crystal	symmetry	functional	result
fluorite HfO2	-	r²SCAN	unit cell volume (12 atoms) 127.5 Å³
Ti3Si2Ge4	C2, monoclinic	PET-MAD-S 1.6 (machine-learned potential)	unit cell volume 272.7 Å³; number of formula units Z 2
VPd2Au	R-3m, rhombohedral	HSE06	unit cell volume (hexagonal axes) 180.5 Å³; number of atoms in the cell 12
SrO2	Immm, orthorhombic	LDA	unit cell volume 86.01 Å³; number of atoms in the cell 6; volume per atom 14.34 Å³
wurtzite InP	P63mc	GGA-PBE	unit cell volume (4 atoms) 105.8 Å³
MoW2Co	Ama2, orthorhombic	MS1	unit cell volume (16 atoms) 232.1 Å³
ZnBeO2	I-42d	r²SCAN	unit cell volume (16 atoms) 143.4 Å³; volume per atom 8.960 Å³
EuBi2O4I	P4/mmm, tetragonal	LDA+U	unit cell volume 143.2 Å³; number of atoms in the cell 8
fcc Co	-	GGA-PBEsol	unit cell volume (4 atoms) 41.65 Å³
SnTaS2Se2	P3m1, trigonal	PBE+D3(BJ)	unit cell volume (6 atoms) 129.1 Å³
Ba2SbNbO6	P4/mmm, tetragonal	GGA-PBEsol	unit cell volume (10 atoms) 148.7 Å³
quaternary Heusler MnCoNiSn	F-43m	WC	unit cell volume (Z = 4) 211.0 Å³